Sc2ZnHfO6 [R3, No. 146]; PBEsol; lowest optical phonon frequency at Γ (imaginary shown as negative) 110.6 cm^-1; mean high-frequency relative permittivity 4.758; directionally averaged long-wavelength refractive index 2.181; optical birefringence (extraordinary minus ordinary) -0.078
Hf3Ta2S2Se8 [Cm, No. 8], free-standing 2D crystal, 2-layer slab; r²SCAN+D3(BJ); cleavage energy 0.40 J/m^2
Cs3Nb2Br9 [P63/mmc]; r²SCAN+rVV10; phonon contribution to the Helmholtz free energy (T = 50 K) 18 meV per atom; phonon contribution to the Helmholtz free energy (T = 100 K) 10 meV per atom; phonon contribution to the Helmholtz free energy (T = 200 K) -22 meV per atom; phonon contribution to the Helmholtz free energy (T = 298 K) -64 meV per atom; phonon contribution to the Helmholtz free energy (T = 600 K) -240 meV per atom; phonon contribution to the Helmholtz free energy (T = 1000 K) -533 meV per atom
Ba2In2Se5 [Pbca], on the r2SCAN+rVV10 structure; G₀W₀@r²SCAN, plus r²SCAN's shift by spin-orbit coupling; calculated Eg (direct) 2.76 eV
RbInCrCl6 [C2, No. 5]; r²SCAN+U+rVV10; magnetic moment 0.00 Bohr magnetons per atom
Sr2AgNpS5 [Cmc2_1, No. 36]; r2SCAN; energy above the hull (EAH) 69 meV per atom; E_coh per atom 4.54 eV per atom; volumetric mass density 5.14 g cm⁻³; formation energy E_f calculated with spin–orbit coupling (SOC) -1.701 eV per atom
NbO2 [P-1, No. 2]; r2SCAN; 4d-projected local density of states at the Fermi level per eV per niobium atom 0.58; 2p-projected local density of states at the Fermi level per eV per oxygen atom 0.049
BaCuSeF [P4/nmm], Br on Se's site; r²SCAN with HSE06 band edges; (+/-) level relative to the valence band maximum 2.01 eV; (+/-) level's depth below the conduction band minimum 0.54 eV
Ti3Ni12Al [P4/mmm, No. 123]; r2SCAN; saturation magnetisation μ_0M_s 0.023 T; Fermi-level spin polarization -55 %
TiNbIr6 [P4/mmm, No. 123]; PBEsol; lowest optical phonon frequency at Γ (imaginary shown as negative) 112.5 cm^-1; ρph(300 K) in the ab plane 9.504 μΩ cm; phonon resistivity ρph parallel to c at T = 300 K 10.62 μΩ cm; λep 0.273; electronic mean free path at T = 300 K 11.63 nm
AcAu3Sc4O12 [Im-3, No. 204]; HSE06; calculated Eg 3.35 eV
ethylene glycol (C2H6O2), vacant H site (VH), 4a site at (0.12, 0.12, 0.32); r²SCAN+rVV10 with HSE06 band edges; zero-phonon line for electron capture in charge state +1 4.12 eV; lattice relaxation energy for electron capture by the +1 charge state 1.91 eV; avg. phonon energy (e⁻ capture at q = +1) 112 meV; classical ΔEb for nonradiative electron capture at charge +1 0.64 eV; photoluminescence peak energy for radiative recombination of a conduction-band electron with the defect in charge state +1 2.21 eV; 300 K emission peak width (FWHM) for capture of a CBM electron by the +1 charge state 1.10 eV
TaTiMoP3 [R3]; r2SCAN; volumetric mass density 7.628 g cm⁻³; average nearest-neighbor distance ⟨dNN⟩ 2.486 Å; cell length a 5.677 Å; c-axis lattice parameter 9.772 Å; mean bond length between the Ti site and its 6 nearest neighbours 2.494 Å
HfNi2Al5 [I4/mmm]; r2SCAN; volumetric mass density 6.26 g cm⁻³; decomposition energy (negative if stable) 13 meV per atom; E_coh per atom 4.78 eV per atom; density of states at the Fermi energy 0.28 per eV per atom
HfGeN2O [I4mm, No. 107]; HSE06; calculated Eg 1.16 eV
PbF4 [I41/amd]; HSE06+BSE; BSE refractive index at 589 nm 1.945
Ti6In2O [P-3m1, No. 164], initial symmetry C2/m; PBEsol; DOS near EF (about ±0.2 eV) 1.112 states/eV per atom; relative energy vs. the P-3m1 polymorph 0.00 meV per atom
Mg2LaPd [Cmcm, No. 63], (1 0 0) surface, 10.7 Å thick film; optB88-vdW; WF 3.31 eV
CuScSiTe4 [I-4, No. 82]; r2SCAN; volumetric mass density 4.728 g cm⁻³; average nearest-neighbor distance ⟨dNN⟩ 2.580 Å; cell length a 6.399 Å; c-axis lattice parameter 11.10 Å; mean bond length between the Sc site and its 4 nearest neighbours 2.814 Å
CaPt2In2 [P2_1/m, No. 11]; r2SCAN; ⟨V_Bader⟩(Ca) 14.6 Å3; ⟨V_Bader⟩(Pt) 28.0 Å3; ⟨V_Bader⟩(In) 20.9 Å3
AgBiSnTe3 [P21/m]; r²SCAN+rVV10; hole effective mass along the b axis 0.12 mₑ; valence-band hole effective mass at an angle of 14° to the reciprocal axis a* 0.85 mₑ; m* of holes at 14° from the c-axis 2.0 mₑ
Sr2Mg2Sb3 [C2/m, No. 12], evaluated at temperature T = 600 K; r²SCAN+rVV10; cubic anharmonic force as a percentage of the harmonic force at classical thermal displacements 29; % of heat-carrying phonon scattering from 4ph processes 17; percentage of lattice thermal conductivity from wave-like tunnelling 16
Ta2Ni3Si [P63/mmc], (10-10) surface; r2SCAN; WF 4.45 eV
WGe2 [I4/mmm, No. 139]; PBEsol+SOC; electrical resistivity along the a axis at 300 K 46 μΩ cm; c-axis resistivity at 300 K 24 μΩ cm
CaYAu4 [Amm2]; r2SCAN; ρλ along the worst axis 22.0 ×10⁻¹⁶ Ω m²
B2AsP [P-4m2, No. 115], periodic 3/3 multilayer; mBJ; strong-absorption onset (α = 10 μm⁻¹) 4.030 eV; optical reflectivity at a wavelength of 589 nm 25.12 %; index of refraction n for 589 nm light 3.009; Im(ñ) at 589 nm 0.001; index of refraction n for 193 nm light 3.950; Im(ñ) at 193 nm 3.768
Al9Ni4Pt2 [R3, No. 146]; PBEsol; longitudinal wave velocity of the polycrystalline aggregate 6.285 km s⁻¹; shear sound speed (polycrystalline) 3.599 km s⁻¹; Debye temperature ΘD from the average sound velocity 490.0 K
CoPS [Pmn2_1, No. 31], [100] axis strained uniaxially by -2%; PBEsol; lowest optical phonon frequency at Γ (imaginary shown as negative) 199.2 cm^-1
TiSn2Se6 [R-3]; rev-vdW-DF2; DOS near EF (about ±0.2 eV) 0.474 states/eV per atom
MgZrSe2 [P6_3/mmc, No. 194]; r2SCAN; minimum Mg–Se interatomic distance 2.69 Å; minimum Zr–Se interatomic distance 2.77 Å
K3BaCu7S6 [C2/m]; r2SCAN; B0 41 GPa
Ag(111) bonded to Mo-terminated Mo2B(001) (CuAl2 structure); r²SCAN+rVV10; ideal work of separation 3.12 J/m^2; adhesion work (no more than twice the surface energy of the metal) 2.48 J/m^2; Young's contact angle 0 deg; interface spacing 2.41 Å